* Al1 Be2 Co1 (I4/mmm, no. 139): r²SCAN magnetic moment per formula unit 0.00 μB
* Ce2 O7 Ti2 (Fd-3m, no. 227): r2SCAN+U magnetic moment per formula unit 2.00 μB